## mawsonite Cu6Fe2S8Sn
DFT (r2SCAN) results
ΔHf: -0.45 eV/atom

## molybdenum diselenide (MoSe2) (No. 187)
r2SCAN and r2SCAN+rVV10 results
remark: signs depend on the cell's orientation
linear electro-optic coefficient r22: 0.03 pm/V

## UNpFeIr (F-43m)
DFT (r2SCAN) results
U 6d PDOS at EF (states/eV/U atom): 0.055
U 5f PDOS at EF (states/eV/U atom): 0.38
Np 6d PDOS at EF (states/eV/Np atom): 0.038
Np 5f PDOS at EF (states/eV/Np atom): 1.08
Fe 3d PDOS at EF (states/eV/Fe atom): 0.15
Ir 5d PDOS at EF (states/eV/Ir atom): 0.11

## BaSeTe (No. 44)
HSE06 + SOC results
undoped electrical conductivity over relaxation time at 300 K: 240 ×10¹⁸ per Ω m s
undoped electrical conductivity over relaxation time at 600 K: 240 ×10¹⁸ per Ω m s
undoped electrical conductivity over relaxation time at 900 K: 230 ×10¹⁸ per Ω m s